Simulation summary

| crystal | space group | theory | remark | net magnetic moment [μB per formula unit] |
|---|---|---|---|---|
| VSn2PtS7Te | Cm | rMGGAC | another spin order may be lower | 1.49 |
| SrBeSi2N4 | P-62c, no. 190 | r²SCAN | - | 0.00 |